formula & space group & system & functional & remark & result & expt. \\
\hline
LiMgAlF$_{6}$ & P$\bar{3}$1c & - & r²SCAN & - & volume 9.8 Å³/atom & - \\
Pd$_{5}$Au$_{6}$Zn & Cmmm & - & r²SCAN & - & electrons per atom (filled shells, Pd 4d) 9.5; band centre from the Fermi level (filled shells, Pd 4d) -2.22 eV; electrons per atom (filled shells, Au 5d) 9.7; band centre from the Fermi level (filled shells, Au 5d) -4.26 eV; electrons per atom (filled shells, Zn 3d) 10; band centre from the Fermi level (filled shells, Zn 3d) -7.43 eV & - \\
VRh & Pm$\bar{3}$m & - & HSE & doubtful: the cell is unstable against strain in DFT & bulk modulus 187 GPa & - \\
CaPb$_{2}$RuO$_{6}$ & R$\bar{3}$ & - & r²SCAN & - & largest atomic moment 1.20 μB; magnetisation 0.17 T; size of the spin polarisation at Fermi level 100 %; lead of parallel spins over the best other order 16 meV per magnetic atom & - \\
Si$_{7}$C & Pmm2 & +1.2% uniaxial strain along [010] & PET-MAD-S 1.6 (machine-learned potential) & - & volume 17.3 Å³/atom & - \\
Y3MgZnGa & Cm & - & BLYP & doubtful: it includes the strain energy of another functional's geometry & energy of mixing from Y3Zn2Ga and Y3Mg2Ga in the P-3m1 structure -9.896 meV/atom & - \\
Mn$_{2}$C & Pbcn & - & r2SCAN + SOC & - & magnetic anisotropy constant 0.29 MJ/m³; magnetic anisotropy energy 0.029 meV per magnetic atom; magnetic anisotropy field 0.37 T; magnetic hardness parameter 0.31; bound on the energy product 473 kJ/m³; spin magnetisation 1.98 T & - \\
Zr$_{3}$Ni$_{12}$Ga & P4/mmm & - & r²SCAN & - & mean Bader basin volume (Zr) 11.9 Å³; mean Bader basin volume (Ni) 12.6 Å³; mean Bader basin volume (Ga) 11.3 Å³ & - \\
IGZO & P2/m & Zn on the Ga site complexed with Al replacing Ga, an ordered alloy & PBE0 & - & binding energy (positive if they attract) (Al_Ga(0) + Zn_Ga(0) → Al_Ga–Zn_Ga(0)) 0.12 eV; binding energy (positive if they attract) (Al_Ga(0) + Zn_Ga(-1) → Al_Ga–Zn_Ga(-1)) 0.04 eV & - \\
C$_{4}$H$_{12}$CaO$_{10}$ & P$\bar{1}$ & free holes & HSE06 + SOC & The holes are so heavy that they may hop rather than move in bands, which the calculation assumes & Seebeck coefficient at 300 K (doping 1e+18 per cm³) 697 μV/K; Seebeck coefficient at 300 K (doping 1e+19 per cm³) 498 μV/K; Seebeck coefficient at 300 K (doping 1e+20 per cm³) 300 μV/K & - \\
Cs$_{2}$MgSn$_{3}$Se$_{8}$ & P2$_{1}$2$_{1}$2$_{1}$ & - & vdW-DF2 & - & formation energy -0.78 eV/atom & - \\
MgIrCoAl & F$\bar{4}$3m & (110) face, 8.4 Å film & GGA-PBEsol & - & surface energy 2.09 J/m2 & - \\
Cu$_{3}$ZnFe$_{4}$O$_{12}$ & Im$\bar{3}$ & - & r2SCAN+U & - & reflectance (450 nm) 30 %; reflectance (550 nm) 26 %; reflectance (633 nm) 28 %; reflectance (650 nm) 29 % & - \\
C$_{15}$H$_{13}$FN$_{2}$O & C2 & - & r2SCAN+rVV10 & - & mean Bader charge (C) 0.19 e; mean Bader charge (H) 0.13 e; mean Bader charge (O) -1.27 e; mean Bader charge (N) -1.28 e; mean Bader charge (F) -0.69 e & - \\
C$_{9}$H$_{18}$N$_{2}$O$_{4}$ & P2$_{1}$ & - & r2SCAN+rVV10 & - & electron density of states mass 4.2 m_e; effective density of conduction states at 300 K 2.2e+20 per cm³; distance to the next conduction band 0.03 eV; hole mass 7.5 m_e; hole density of states mass 9.8 m_e; effective density of valence states at 300 K 7.7e+20 per cm³ & - \\
orthorhombic strontium hafnate & Pnma & - & r2SCAN+rVV10 & - & formation energy -3.71 eV/atom & formation enthalpy = -3.6969 eV/atom (298 K) \\
ordered Mg$_{0.2}$Cd$_{0.8}$Se & I$\bar{4}$ & - & r2SCAN+rVV10 and r2SCAN & - & mean longitudinal polar phonon 27 meV & - \\
Pb3(AsO4)2 & P21/c & - & HSE & - & calculated least direct gap 4.74 eV & - \\
YBO$_{2}$Se & Cmc2$_{1}$ & B vacancy, in the growth that favours it most & r2SCAN with HSE06 band edges & further charges may be stable & formation energy with Fermi level at valence band top (charge +1) 4.04 eV; formation energy with Fermi level at valence band top (charge 0) 5.01 eV; formation energy with Fermi level at valence band top (charge -1) 5.47 eV; formation energy with Fermi level at valence band top (charge -2) 7.49 eV; formation energy with Fermi level at valence band top (charge -3) 9.34 eV & - \\
hexagonal C (0001)/cubic CsH (100) interface & - & - & r2SCAN+rVV10 & - & shortest distance across 3.47 Å; interface dipole 1.26 eV & - \\
Ca$_{3}$Pt$_{2}$Al$_{2}$ & Pbcm & - & r²SCAN & - & states at the Fermi level per eV per atom of its element (Ca 3d) 0.26; states at the Fermi level per eV per atom of its element (Pt 5d) 0.15; states at the Fermi level per eV per atom of its element (Al 3p) 0.69 & - \\
AuTe2I & Pmma & - & r2SCAN + SOC & The undoped crystal's own electrons and holes change the coefficient by 10 μV/K or more up to 10²⁰ per cm³ at 300 K, up to 10²⁰ at 600 K and up to 10²⁰ at 900 K, and the second set's often at heavier doping and lower temperature too. Those values hang on the overlap, and on giving electrons and holes the same relaxation time. r2SCAN can close a real gap. HSE06 gives these bands no gap & undoped conductivity over relaxation time (300 K) 23 ×10¹⁸ per Ω m s; undoped conductivity over relaxation time (600 K) 26 ×10¹⁸ per Ω m s; undoped conductivity over relaxation time (900 K) 29 ×10¹⁸ per Ω m s & - \\
CuAl$_{3}$As$_{2}$Se$_{2}$ & P$\bar{4}$m2 & - & PET-OMAD-S (machine-learned potential) & - & bulk modulus 69 GPa & - \\
VMnAl$_{2}$ & P4/mmm & +3% biaxial strain in the (001) plane, other dimensions held & GGA-PBEsol & - & magnetic moment 0.57 μB/atom & - \\